Simulation summary

* AlB2-type niobium diboride (No. 191), sheared by +2.4% between the [11-20] and [0001] axes: MACE-MPA-0 (machine-learned potential) lowest optical phonon frequency at Γ (imaginary shown as negative) 344.9 cm-1
* Sr₄Pt₃Ge (No. 25): DFT (r2SCAN) V/N 27.7 Å³ per atom
* MgIr2Zn3 (Cmmm): DFT (r2SCAN) ρ × λ (worst axis) 19.0 ×10⁻¹⁶ Ω m²
* Ba₂O(OH)₂ (No. 166): hybrid DFT (HSE06) computed VBM–CBM gap 4.66 eV
* tetragonal Mo₃B₂(201)/cubic CoO(100) interface: r2SCAN+rVV10 (remark: this method failed a lab check: work of separation) work of separation W_sep 2.13 J/m2
* Al(OH)₂I·2H₂O (No. 15), (010) surface plane, terminated by 2 H, with 2 O beneath, from the bulk band edges: r2SCAN+rVV10 E_vac − E_VBM 6.48 eV
* Cd₄BeTe₅ (No. 82): r2SCAN+rVV10 shifted to the HSE06 gap long-wavelength refractive index 2.69, high-frequency dielectric constant 7.23, 589 nm refractive index 3.07, optical anisotropy Δn in the long-wavelength limit 0.014, double refraction for 589 nm light 0.018, photon energy hν at the 1 per micron onset of direct absorption 2.02 eV
* Fe3Ir2Pt (P4/mmm): DFT (r2SCAN) modulus of rigidity 111 GPa, Young's modulus 288 GPa, Poisson's coefficient ν 0.30, crystal density 15.3 g cm⁻³, bulk modulus of elasticity 236 GPa, universal anisotropy index A^U 1.0